Calculated properties

Measurements on P (red) find a Debye temperature of 800 K (298 K). Calculations on P (Amm2) with r2SCAN+rVV10 yield a bulk over shear modulus of 1.55, a longitudinal sound speed of 4.43 km/s, a transverse sound speed of 2.61 km/s, a mean sound speed of 2.89 km/s, a Debye temperature of 310 K and a minimum lattice thermal conductivity of 0.70 W/(m K).

With r2SCAN+rVV10, we obtain for cubic magnesium sulfide (100)/rhombohedral alumina(11-23) a work of separation of 1.41 J/m², a shortest distance across of 2.01 Å and an interface dipole of 1.10 eV.

Calculations on 1L-gallium selenide/1L-HfSeS with r2SCAN+rVV10 with HSE06 band edges (remark: this method failed a lab check: barrier for holes) yield a hole barrier from the lower sheet into the upper of 0.207 eV.

Calculations on La2RuC4 (Ibam) with r2SCAN yield a mean Bader charge (La) of 1.74 e, a mean Bader charge (Ru) of 0.31 e and a mean Bader charge (C) of -0.95 e.

Calculations on Cd at the In position in trigonal Mg6RhIn2 (P31m, #157) (site fraction 1/12) with r2SCAN yield a substitution energy of 0.2 eV.

Calculations on AgGa2Al5 (I4/mmm) with r2SCAN yield a resistivity times mean free path along worst axis of 8.97 ×10⁻¹⁶ Ω m².

With r2SCAN, we obtain for NbCo5Ga4 (P4/mmm) a mean Bader basin volume (Nb) of 13.8 Å³, a mean Bader basin volume (Co) of 12.4 Å³ and a mean Bader basin volume (Ga) of 11.7 Å³.

With r2SCAN, we obtain for Hf4RhPd (Cmmm) a permittivity at 633 nm (ε1) of -0.84 and a permittivity at 633 nm (ε2) of 27.